{"formula": "Pr2Tl", "sg": "Pmmn, no. 59", "xc": "r2SCAN", "remark": "4f levels left out", "calculated electronic band gap [eV]": 0.00}
{"formula": "Cd7Te8Zn", "sg": "F-43m, no. 216", "case": "conduction-band electrons", "xc": "r2SCAN+SOC", "maximum PF/τ at 300 K [×10¹⁰ W/(m K² s)]": 1.2, "maximum PF/τ at 600 K [×10¹⁰ W/(m K² s)]": 3.2, "maximum PF/τ at 900 K [×10¹⁰ W/(m K² s)]": 5.8}
{"formula": "C8H12Br2Se", "sg": "C2/c", "xc": "r2SCAN+rVV10", "convex hull distance ΔE_hull [meV per atom]": 82, "atomisation energy per atom [eV atom⁻¹]": 4.25, "ρ [g/cc]": 2.40}
{"formula": "LaMn2O6Sr", "sg": "Imm2, no. 44", "xc": "r2SCAN+U", "oxygen 2p occupation number per atom": 5.0, "mean energy of the filled oxygen 2p states measured from the Fermi level [eV]": -3.49}
{"formula": "Lu2S4Zn", "sg": "Fd-3m, no. 227", "observed": "Lu2S4Zn (olivine type, Pnma): band gap 3.7 eV", "xc": "DD-RSH-CAM with spin-orbit coupling", "calculated electronic band gap [eV]": 2.12}
{"formula": "Pt8Ta", "sg": "I4/mmm, no. 139", "case": "+0.8% [100] uniaxial strain", "xc": "r2SCAN", "lowest ω_opt(Γ) (< 0 if imaginary) [cm⁻¹]": 82.62}
{"formula": "BaNb2O6", "sg": "P4mm, no. 99", "xc": "r2SCAN", "ΔE_f [eV atom⁻¹]": -3.04}
{"formula": "BiLa2NiO6", "sg": "P2_1/c, no. 14", "xc": "HSE06", "calculated smallest valence-to-conduction band separation at the same k-point [eV]": 1.29}
{"formula": "ScLuTe3", "sg": "Cmc21", "xc": "r2SCAN+D3(BJ)", "orientationally averaged effective hole mass (harmonic average) [m0]": 0.377}
{"formula": "CsGa2O6Ru", "sg": "Cmcm, no. 63", "xc": "r2SCAN+rVV10", "ΔE_f [eV atom⁻¹]": -1.73}
{"formula": "Pt3Ti2", "sg": "C2/m, no. 12", "xc": "HSE06", "lowest ω_opt(Γ) (< 0 if imaginary) [cm⁻¹]": 86.52}
{"formula": "In2S4Zn", "sg": "P-42m, no. 111", "observed": "In2S4Zn ((III)a layered polytype, R3m): density 4.38 g/cm³", "xc": "r2SCAN", "convex hull distance ΔE_hull [meV per atom]": 13, "atomisation energy per atom [eV atom⁻¹]": 3.40, "ρ [g/cc]": 4.17}
{"formula": "CuGe12Si16P3", "sg": "P1", "case": "interstitial N", "xc": "a hydrogen-like model (on r2SCAN's band mass)", "remark": "a hydrogen-like estimate", "acceptor ionization energy ΔE_A from the valence band edge [eV]": 0.03, "min(E_T − E_V, E_C − E_T) for the deepest defect level [eV]": 0.03}
{"formula": "PRuSb", "sg": "Pmn2_1, no. 31", "case": "holes", "xc": "HSE06+SOC", "maximum PF/τ at 300 K [×10¹⁰ W/(m K² s)]": 13, "maximum PF/τ at 600 K [×10¹⁰ W/(m K² s)]": 47, "maximum PF/τ at 900 K [×10¹⁰ W/(m K² s)]": 85}
{"formula": "Al2PtTi", "sg": "P4/mmm, no. 123", "xc": "TPSS", "mean density of states in a window of roughly ±0.2 eV centred on E_F [states/eV per atom]": 0.372, "average Fermi velocity [10⁵ m/s]": 4.064}
{"formula": "Ca2Cu2O2S2Zn", "sg": "I4/mmm, no. 139", "xc": "r2SCAN0", "calculated electronic band gap [eV]": 3.28}
{"formula": "CaGa2S2Se2", "sg": "Cccm, no. 66", "xc": "r2SCAN", "convex hull distance ΔE_hull [meV per atom]": 27, "atomisation energy per atom [eV atom⁻¹]": 3.90, "ρ [g/cc]": 3.98}
{"formula": "AgO12Pu4", "sg": "P-1, no. 2", "xc": "r2SCAN+U", "site-projected magnetic moment of Ag [Bohr magnetons]": 0.05}
{"formula": "AuMgPd2", "sg": "Fm-3m, no. 225", "xc": "r2SCAN", "11 component of the elastic stiffness tensor in Voigt notation [GPa]": 138, "12 component of the elastic stiffness tensor in Voigt notation [GPa]": 139, "44 component of the elastic stiffness tensor in Voigt notation [GPa]": 71.9}
{"formula": "Bi2CdGeO6", "sg": "Pbcn, no. 60", "case": "at a temperature of 300 K", "xc": "r2SCAN", "frequency at 50% cumulative lattice thermal conductivity for 100 nm grains [cm⁻¹]": 56, "frequency at 90% cumulative lattice thermal conductivity for 100 nm grains [cm⁻¹]": 456}
{"formula": "MnRh14Zn", "sg": "Amm2, no. 38", "xc": "r2SCAN", "Fermi-level DOS projected onto Mn 3d orbitals (per eV per Mn atom)": 0.45, "Fermi-level DOS projected onto Rh 4d orbitals (per eV per Rh atom)": 1.26, "Fermi-level DOS projected onto Zn 3d orbitals (per eV per Zn atom)": 0.024}
{"formula": "CeNaSe2", "sg": "R-3m, no. 166", "xc": "r2SCAN+rVV10 and HSE06", "ν of the strongest IR band [cm⁻¹]": 141, "integrated intensity of the strongest infrared absorption band [km/mol]": 647, "total intensity of the IR-active modes [km/mol]": 930, "largest ω_LO among the polar modes [cm⁻¹]": 220}
{"formula": "Ba2Si", "sg": "Pnma, no. 62", "case": "Vac_Si center", "xc": "r2SCAN with HSE06 band edges", "remark": "further charges may be stable", "(+/2+) charge transition level above the VBM [eV]": 0.29, "(+/2+) charge transition level below the CBM [eV]": 0.01, "(0/+) charge transition level above the VBM [eV]": 0.30, "(0/+) charge transition level below the CBM [eV]": 0.00}
{"formula": "BiAlTeO6", "sg": "P-31c", "case": "at 600 K", "xc": "r2SCAN", "a-axis lattice thermal conductivity [W/(m K)]": 3.7, "κ_ph ∥ b [W/(m K)]": 3.7, "lattice thermal conductivity along [001] [W/(m K)]": 2.6}
{"formula": "Mo3Re4W", "sg": "Pmm2, no. 25", "xc": "r2SCAN with the coupling to phonons", "electronic specific heat coefficient γ calculated with r2SCAN [mJ/(mol K²)]": 41.81}
{"formula": "CuMg3RhY3Zn", "sg": "P3, no. 143", "case": "Rh_Mg (q = 0) center, 27 atoms per supercell", "xc": "PBEsol", "mean density of states in a window of roughly ±0.4 eV centred on E_F [states/eV per atom]": 0.743}
{"formula": "Cl10CoW2", "sg": "Cc, no. 9", "xc": "r2SCAN+U+rVV10", "average electron effective mass [m0]": 3.00}
{"formula": "B4CoF3KO6", "sg": "P2_1/c, no. 14", "xc": "r2SCAN+U", "ΔE_f [eV atom⁻¹]": -2.70}
{"formula": "CoFeMnSn", "sg": "Pmmm, no. 47", "xc": "PBEsol", "lowest ω_opt(Γ) (< 0 if imaginary) [cm⁻¹]": 119.1}
{"formula": "LaMgRhIn3", "sg": "Pmma", "xc": "r2SCAN", "plasma frequency [eV]": 3.51, "Fermi-surface rms average of v_F [×10⁵ m/s]": 4.96, "product of electrical resistivity ρ and carrier mean free path λ [×10⁻¹⁶ Ω m²]": 21.6, "minimum plasma frequency [eV]": 3.40, "Drude plasma energy (maximum over directions) [eV]": 3.69, "ρ_0λ along the best axis [×10⁻¹⁶ Ω m²]": 20.4}
{"formula": "AlO4Ta", "sg": "C2/m, no. 12", "xc": "HSE06", "ΔE_f [eV atom⁻¹]": -3.06}
{"formula": "CuLaOSe", "sg": "P4/nmm, no. 129", "case": "Mg_La center, growth conditions most conducive to defect formation", "xc": "r2SCAN with HSE06 band edges", "energy of formation for net charge 0 with the electron chemical potential at the VBM [eV]": 1.51, "energy of formation for net charge -1 with the electron chemical potential at the VBM [eV]": 1.55}